{"compound": "Ir4ZrCa2Ge3", "space_group": "P-4m2", "method": "r2SCAN meta-GGA", "remark": "metallic, and in good metals electrons carry most of the heat", "K/G": 2.61, "longitudinal sound velocity [km s⁻¹]": 4.57, "transverse sound velocity [km s⁻¹]": 2.30, "average speed of sound [km s⁻¹]": 2.58, "Debye temperature [K]": 289, "minimum lattice thermal conductivity [W/mK]": 0.72}